Ir5ZnGa4 (P4/mmm)
functional: r2SCAN
unit cell volume (10 atoms): 137.5 Å³

Ni3SnPbS2 (R-3m)
functional: RPBE
unit cell volume (hexagonal axes): 390.9 Å³
number of formula units Z: 3

Ga4HgP4Se (R3m)
functional: MS0
conventional cell volume (hexagonal axes, Z = 3): 653.0 Å³
volume per atom: 21.77 Å³

2H-silver gallate
functional: vdW-DF-cx
cell volume V: 97.94 Å³
number of formula units Z: 2

CoNb3Rh2 (C2/m)
functional: PBEsol
unit-cell volume (Z = 4): 355.5 Å³

S4SnV (C2/m)
functional: LDA
volume of the unit cell: 223.2 Å³
number of atoms in the cell: 12
volume per atom: 18.60 Å³

BaCu2O2 (I4_1/amd)
functional: PET-MAD-S 1.6 (machine-learned potential)
volume of the conventional unit cell: 329.2 Å³
number of formula units Z: 4

BaMnPF (P4/nmm)
functional: WC
conventional cell volume: 146.3 Å³
number of formula units Z: 2

Ca2Cl5Na (Cmcm)
functional: r2SCAN+rVV10
unit cell volume (Z = 4): 946.6 Å³

Mg3SnZn2 (P4/mmm)
functional: r2SCAN+rVV10
unit cell volume (Z = 1): 115.2 Å³
volume per atom: 19.20 Å³

ordered ZnS0.6Se0.4 (C2)
functional: Stillinger-Weber (force field)
cell volume V (20 atoms): 423.9 Å³

PbSSe3Zn3 (Pmm2)
functional: HSE06
cell volume V: 204.8 Å³
number of atoms in the cell: 8

Ir4Os2TaZr (I4/mmm)
functional: PBE
unit cell volume: 246.4 Å³
number of atoms in the cell: 16

CHf3N3Ta (Pmmm)
functional: HSEsol
volume of the unit cell (8 atoms): 90.18 Å³

hexagonal niobium diboride
functional: PBEsol
volume of the unit cell: 27.28 Å³
number of atoms in the cell: 3
volume per atom: 9.092 Å³

zincblende magnesium selenide
functional: PET-OMAD-S (machine-learned potential)
cell volume V: 209.2 Å³
number of atoms in the cell: 8

AgCu (Pmmn)
functional: HSE06
unit cell volume: 60.32 Å³
number of atoms in the cell: 4
volume per atom: 15.08 Å³

Ba4Ga5LiSe12 (P-42_1c)
functional: r2SCANh
conventional cell volume (44 atoms): 1230 Å³

Ga3AlSb4 (P3m1)
functional: PBEsol
unit cell volume (8 atoms): 230.0 Å³

CGeSiSn (P3m1)
functional: PBEsol
unit cell volume: 73.38 Å³
number of atoms in the cell: 4
volume per atom: 18.34 Å³

AlCuGa (P4_2/mmc)
functional: r2SCAN
unit cell volume (Z = 2): 93.96 Å³

AlPt2 (Pnma)
functional: PBE
unit cell volume (Z = 4): 179.3 Å³

Ga2PtRuTi2 (P-6m2)
functional: SevenNet-l3i5 (machine-learned potential)
cell volume V: 91.04 Å³
number of formula units Z: 1

In3La2N5 (P6_3/mmc)
functional: r2SCAN
volume of the unit cell: 353.2 Å³
number of formula units Z: 2